Computed values

| compound | symmetry | method | average interband ε₂ between 800 and 2500 nm |
|---|---|---|---|
| GeRu6Ta5 | Immm | DFT-r2SCAN | 30 |
| Ti2Fe2Co2InAl | P-4m2 | DFT-r2SCAN | 39 |
| CaCo2SiB | I4mm | DFT-r2SCAN | 20 |
| AuDyIn | P-62m | DFT-r2SCAN | 27 |
| Pt2Rh6Ta | C2/m | DFT-r2SCAN | 97 |
| VNi3Ga2 | P4/mmm | DFT-r2SCAN | 38 |
| CoPZr | P2_1/m | DFT-r2SCAN | 28 |
| Hf3TaZn2 | P4/mmm | DFT-r2SCAN | 27 |
| Sc5Te6 | C2/m | r2SCAN+rVV10 | 6.1 |
| Ba2PdSb2 | C2/m | r2SCAN+rVV10 | 9.7 |
| TiNb3Sn2B2 | P3m1 | DFT-r2SCAN | 27 |
| Fe2ScSi2 | I4/mmm | DFT-r2SCAN | 29 |
| Ir4RhV5 | P4/mmm | DFT-r2SCAN | 27 |
| GeRhY | P-62m | DFT-r2SCAN | 25 |
| Ir2Sn3 | C2/c | DFT-r2SCAN | 21 |
| RuSm3 | Pnma | DFT-r2SCAN | 42 |
| Ru5ZnZr6 | Immm | DFT-r2SCAN | 38 |
| LaSnZr | P4/nmm | DFT-r2SCAN | 18 |
| BaSiZn | P6_3/mmc | DFT-r2SCAN | 12 |
| LaRhSb | P6_3/mmc | r2SCAN+rVV10 | 24 |
| As4Ti3Zr | P3m1 | DFT-r2SCAN | 37 |
| Ti3MnRu2Al3 | P-62m | DFT-r2SCAN | 29 |
| Au9BiGa2 | P6/mmm | DFT-r2SCAN | 57 |
| AlIr2La2 | Cmce | DFT-r2SCAN | 30 |
| B2CIr2La | I4/mmm | DFT-r2SCAN | 24 |
| Al4Rh5Zn | P4/mmm | DFT-r2SCAN | 23 |
| iridium | R-3m | DFT-r2SCAN | 67 |
| Y2Rh2Si | C2/c | DFT-r2SCAN | 36 |
| AgN2Zr4 | Cmcm | DFT-r2SCAN | 35 |
| Y2IrGe2 | P4/mbm | DFT-r2SCAN | 17 |
| AgAs4Ba3 | Immm | r2SCAN+rVV10 | 5.5 |
| Ge2La3Sc | Immm | DFT-r2SCAN | 25 |